* In4Se (I4/m), (310) surface: r2SCAN+rVV10 work function 4.02 eV
* WCoB (Pnma, no. 62), holes: HSE06 + SOC S (600 K, doping 1e+18 cm⁻³) -10 uV/K, S (600 K, doping 1e+19 cm⁻³) -10 uV/K, S (600 K, doping 1e+20 cm⁻³) -9 uV/K, S (600 K, doping 1e+21 cm⁻³) -1 uV/K
* Ca₂C₁₂As (P-3m1, no. 164): r2SCAN shear modulus G 78 GPa, tensile modulus 191 GPa
* LuSc₃O₆ (R3, no. 146), lattice fixed to that of LaSc₃O₆: HSE06 calculated direct band gap 5.933 eV
* RhAg8 (I4/mmm): r2SCAN nearest-neighbour Ag–Ag distance 2.82 Å, closest Rh–Ag contact distance 2.84 Å
* SrMgSi₃ (I-4m2, no. 119): PET-MAD-S 1.6 (machine-learned potential) formation energy per atom -0.15 eV atom⁻¹
* BaSrTa₂O₆ (P4/mmm, no. 123): PBEsol D(E) averaged from about 0.2 eV below to about 0.2 eV above EF 0.237 states/eV per atom, G_VRH 92.36 GPa, Hill-averaged Young's modulus 239.7 GPa, c11 403.5 GPa, c12 93.27 GPa, c13 95.67 GPa
* amorphous Zn₀.₅₇In₀.₄₃O₁.₂₁: r2SCAN+rVV10 (remark: a learned potential made the glass; this method failed its lab check; its conductivities tend to be low) κAF(300 K) 0.783 W/(m·K), thermal diffusivity α at 300 K 0.298 mm²/s